| Formula | Symmetry | Theory | Result |
|---|---|---|---|
| Bi₂O₂S | Pnnm | r²SCAN | volume of the unit cell (10 atoms) 180.5 Å³; volume per atom 18.05 Å³ |
| ZnCdSe2 | Pmc21 | PET-OMat-S (machine-learned potential) | volume of the unit cell (8 atoms) 213.0 Å³ |
| BeMnTi₂ | Fm3̄m | PBE | volume of the unit cell 208.8 Å³; number of formula units Z 4 |
| B2 YRh | Pm3̄m | LDA | volume of the unit cell (2 atoms) 37.62 Å³; volume per atom 18.81 Å³ |
| La2ZnCu3 | Pmm2 | PBEsol | volume of the unit cell 121.8 Å³; number of formula units Z 1; volume per atom 20.31 Å³ |
| CdZn₃Ba₄O₄Se₄ | Pm | PBE | volume of the unit cell 376.9 Å³; number of formula units Z 1 |
| Ga7N3Sb2As2 | P1 | HSE06 | volume of the unit cell (14 atoms) 255.5 Å³ |
| SnSe | F4̄3m | rev-vdW-DF2 | volume of the unit cell 304.9 Å³; number of atoms in the cell 8 |